Simulation summary

[r²SCAN+D3] amorphous Sb17Si11Te50.4S21.6 (remark: a learned potential made the glass): formation energy = -0.141 eV/atom